monoclinic Co7 Ni1 P4 [Pm, no. 6] was studied in r²SCAN, where its elastic stiffness C44 equals 106 GPa, its elastic stiffness C55 equals 90.7 GPa, its elastic stiffness C66 equals 105 GPa, its elastic stiffness C15 equals 6.5 GPa, its elastic stiffness C25 equals -2.6 GPa and its elastic stiffness C35 equals -2.2 GPa.

orthorhombic Ba4 Mg1 N6 Si2 [Fddd, no. 70] was studied in r²SCAN, where its elastic stiffness C11 equals 218 GPa, its elastic stiffness C12 equals 31.2 GPa, its elastic stiffness C13 equals 30.4 GPa, its elastic stiffness C22 equals 119 GPa, its elastic stiffness C23 equals 60.3 GPa and its elastic stiffness C33 equals 158 GPa.

Within r²SCAN, tetragonal In1 Zn3 Zr12 [P4/mmm, no. 123] is found to have an elastic stiffness C11 of 145 GPa, an elastic stiffness C12 of 74.7 GPa, an elastic stiffness C13 of 74.3 GPa, an elastic stiffness C33 of 144 GPa, an elastic stiffness C44 of 63.1 GPa and an elastic stiffness C66 of 64.4 GPa.

Within r²SCAN, Pd6Au5Zn [Cmmm] is found to have an elastic stiffness C11 of 250 GPa, an elastic stiffness C12 of 80.8 GPa, an elastic stiffness C13 of 160 GPa, an elastic stiffness C22 of 251 GPa, an elastic stiffness C23 of 157 GPa and an elastic stiffness C33 of 174 GPa.

Na2Dy2B2TeO10 [P21/c] was studied in r²SCAN, where its elastic stiffness C44 equals 49.0 GPa, its elastic stiffness C55 equals 42.8 GPa, its elastic stiffness C66 equals 48.3 GPa, its elastic stiffness C15 equals -3.5 GPa, its elastic stiffness C25 equals 8.7 GPa and its elastic stiffness C35 equals -36.1 GPa.

Within r²SCAN, orthorhombic In1 La5 Y2 [Fmm2, no. 42] is found to have an elastic stiffness C44 of 17.5 GPa, an elastic stiffness C55 of 18.4 GPa and an elastic stiffness C66 of 18.9 GPa.

Within r²SCAN, orthorhombic In2 Mg7 Rh2 [Immm, no. 71] is found to have an elastic stiffness C44 of 27.7 GPa, an elastic stiffness C55 of 40.6 GPa and an elastic stiffness C66 of 46.0 GPa.

Within r²SCAN, wurtz-stannite Cu₂CdSiSe₄ is found to have an elastic stiffness C44 of 21.4 GPa, an elastic stiffness C55 of 22.7 GPa and an elastic stiffness C66 of 24.3 GPa.

Within r²SCAN, orthorhombic Al1 Lu1 Si1 [Cmcm, no. 63] is found to have an elastic stiffness C11 of 204 GPa, an elastic stiffness C12 of 67.7 GPa, an elastic stiffness C13 of 41.8 GPa, an elastic stiffness C22 of 175 GPa, an elastic stiffness C23 of 39.0 GPa and an elastic stiffness C33 of 221 GPa.

orthorhombic Cd1 Ge1 S4 Sr1 [Ama2, no. 40] was studied in r2SCAN+rVV10, where its elastic stiffness C11 equals 62.6 GPa, its elastic stiffness C12 equals 21.1 GPa, its elastic stiffness C13 equals 29.6 GPa, its elastic stiffness C22 equals 67.9 GPa, its elastic stiffness C23 equals 25.3 GPa and its elastic stiffness C33 equals 102 GPa.

Within r2SCAN+U, orthorhombic Fe1 Ge1 Mg1 O4 [Imma, no. 74] is found to have an elastic stiffness C11 of 303 GPa, an elastic stiffness C12 of 101 GPa, an elastic stiffness C13 of 128 GPa, an elastic stiffness C22 of 313 GPa, an elastic stiffness C23 of 138 GPa and an elastic stiffness C33 of 280 GPa.

Within r²SCAN, BaZrGe2O7 [C2] is found to have an elastic stiffness C11 of 239 GPa, an elastic stiffness C12 of 65.6 GPa, an elastic stiffness C13 of 87.8 GPa, an elastic stiffness C22 of 133 GPa, an elastic stiffness C23 of 103 GPa and an elastic stiffness C33 of 178 GPa.

Within r2SCAN+rVV10, monoclinic Cr2 Te4 Zr1 [C2/m, no. 12] is found to have an elastic stiffness C11 of 96.0 GPa, an elastic stiffness C12 of 37.0 GPa, an elastic stiffness C13 of 32.7 GPa, an elastic stiffness C22 of 93.6 GPa, an elastic stiffness C23 of 34.4 GPa and an elastic stiffness C33 of 105 GPa.

Within r²SCAN, tetragonal Cd5 O1 S4 [I4̄m2, no. 119] is found to have an elastic stiffness C11 of 101 GPa, an elastic stiffness C12 of 48.3 GPa, an elastic stiffness C13 of 61.0 GPa, an elastic stiffness C33 of 68.9 GPa, an elastic stiffness C44 of 22.9 GPa and an elastic stiffness C66 of 12.1 GPa.

Within r2SCAN+U, monoclinic O9 S3 V1 [Cc, no. 9] is found to have an elastic stiffness C44 of 15.6 GPa, an elastic stiffness C55 of 22.3 GPa, an elastic stiffness C66 of 18.0 GPa, an elastic stiffness C15 of 2.5 GPa, an elastic stiffness C25 of 0.3 GPa and an elastic stiffness C35 of -2.5 GPa.

triclinic B1 Mg2 P1 Pd6 [P1̄, no. 2] was studied in r²SCAN, where its elastic stiffness C11 equals 187 GPa, its elastic stiffness C12 equals 96.0 GPa, its elastic stiffness C13 equals 110 GPa, its elastic stiffness C22 equals 205 GPa, its elastic stiffness C23 equals 118 GPa and its elastic stiffness C33 equals 190 GPa.